Simulation summary

We ran r²SCAN on CsGd(CO3)2 [P-1, #2] and found that its elastic constant (C44) is 27.8 GPa, its elastic constant (C55) is 30.7 GPa, its elastic constant (C66) is 20.3 GPa, its elastic constant (C14) is -8.8 GPa, its elastic constant (C15) is 4.2 GPa and its elastic constant (C16) is 1.6 GPa.
We ran r2SCAN+rVV10 on BaAu2BiSb [P21/m] and found that its elastic constant (C11) is 95.8 GPa, its elastic constant (C12) is 53.1 GPa, its elastic constant (C13) is 56.5 GPa, its elastic constant (C22) is 85.7 GPa, its elastic constant (C23) is 60.7 GPa and its elastic constant (C33) is 88.6 GPa.